First-principles data

TPSS run on wurtzite AlAs (space group P63mc) finished: conduction-band effective mass = 0.30 m_0; vs observed: AlAs (F-43m): electron mass = 0.71 m_e (low temperature)
r2SCAN with HSE06 band edges run on AgAuF4 (space group I4/mcm), S on F's site, in the growth that favours it most finished: E_form (EF at midgap) = 3.33 eV